DFT results

We ran r2SCAN on Rh<sub>3</sub>PdZn<sub>4</sub> in I4/mmm, No. 139 and found that its energy above hull is 0.0 meV/atom, its cohesive energy is 3.79 eV/atom, its states at Fermi level is 0.36 per eV per atom, its unenhanced Sommerfeld coefficient is 6.88 mJ/(mol K²) and its density is 10.47 g/cm³. When Sr<sub>2</sub>Au<sub>4</sub>Zn<sub>3</sub>In in P-4m2, No. 115 is calculated with r2SCAN, the energy above hull is 12 meV/atom, the cohesive energy is 2.98 eV/atom, the states at Fermi level is 0.40 per eV per atom, the unenhanced Sommerfeld coefficient is 9.4 mJ/(mol K²), the density is 9.54 g/cm³ and the formation energy with spin-orbit coupling is -0.577 eV/atom. When Ni<sub>3</sub>Pt<sub>4</sub>Ga<sub>2</sub> in C2/m, No. 12 is calculated with r2SCAN, the energy above hull is 52 meV/atom, the cohesive energy is 5.07 eV/atom, the states at Fermi level is 0.72 per eV per atom, the unenhanced Sommerfeld coefficient is 15.21 mJ/(mol K²), the density is 15.03 g/cm³ and the formation energy with spin-orbit coupling is -0.350 eV/atom. When BaMg<sub>4</sub>Ag<sub>4</sub> in I4/m, No. 87 is calculated with r2SCAN, the energy above hull is 80 meV/atom, the cohesive energy is 2.40 eV/atom, the states at Fermi level is 0.43 per eV per atom, the unenhanced Sommerfeld coefficient is 9.27 mJ/(mol K²) and the density is 4.91 g/cm³. When Y<sub>5</sub>ZrIn<sub>6</sub> in C2/m, No. 12 is calculated with r2SCAN, the energy above hull is 30 meV/atom, the cohesive energy is 3.95 eV/atom, the states at Fermi level is 0.51 per eV per atom, the unenhanced Sommerfeld coefficient is 14.5 mJ/(mol K²) and the density is 6.62 g/cm³. When Sr<sub>3</sub>Mn<sub>2</sub>RhO<sub>9</sub> in P-3m1, No. 164 is calculated with r2SCAN+U, the energy above hull is 56 meV/atom, the states at Fermi level is 0.25 per eV per atom, the unenhanced Sommerfeld coefficient is 8.8 mJ/(mol K²) and the density is 5.98 g/cm³. When La<sub>2</sub>Zn<sub>6</sub>Ge<sub>3</sub> in P-62m, No. 189 is calculated with r2SCAN, the vibrational entropy (50 K) is 52 J/(mol K), the vibrational entropy (100 K) is 158 J/(mol K), the vibrational entropy (200 K) is 317 J/(mol K), the vibrational entropy (298 K) is 420 J/(mol K), the vibrational entropy (600 K) is 608 J/(mol K) and the vibrational entropy (1000 K) is 747 J/(mol K). When CsZn4P3 in P4/mmm is calculated with r2SCAN, the vibrational entropy (50 K) is 44.8 J/(mol K), the vibrational entropy (100 K) is 115.2 J/(mol K), the vibrational entropy (200 K) is 222.4 J/(mol K), the vibrational entropy (298 K) is 294.4 J/(mol K), the vibrational entropy (600 K) is 428.8 J/(mol K) and the vibrational entropy (1000 K) is 529.6 J/(mol K). When HfGe<sub>2</sub>TiO<sub>8</sub> in Cmmm, No. 65 is calculated with r2SCAN, the lowest optical phonon at the zone centre (negative if imaginary) is 107.1 cm⁻¹, the mean linear thermal expansion coefficient at 300 K is 4.525 10⁻⁶/K, the mean Grüneisen parameter at 300 K is 1.120, the heat capacity at constant pressure at 300 K is 217.1 J/(mol K) and the entropy at 298.15 K is 186.4 J/(mol K). When Ti<sub>3</sub>RhZn<sub>2</sub> in P4mm, No. 99 is calculated with r2SCAN, the energy above hull is 68 meV/atom, the cohesive energy is 4.15 eV/atom, the states at Fermi level is 0.59 per eV per atom, the unenhanced Sommerfeld coefficient is 8.40 mJ/(mol K²) and the density is 6.87 g/cm³. We ran PBEsol+DMFT on ReTi₄Se₈ in C2/m and found that its electronic heat capacity coefficient γ is 18.30 mJ/(mol K²). We ran r2SCAN on TiTaSi in Fddd, No. 70 and found that its energy above hull is 0.0 meV/atom, its cohesive energy is 6.45 eV/atom, its states at Fermi level is 0.66 per eV per atom, its unenhanced Sommerfeld coefficient is 4.68 mJ/(mol K²), its density is 9.02 g/cm³ and its formation energy with spin-orbit coupling is -0.681 eV/atom.